DFT results

compound & functional & remark & work of separation (WoS) [J/m²] \\
\hline
3C-Ag (100) grown on body-centered cubic Ag$_3$PO$_4$ (110) & r2SCAN+rVV10 & this method failed a lab check: work of separation & 1.46 \\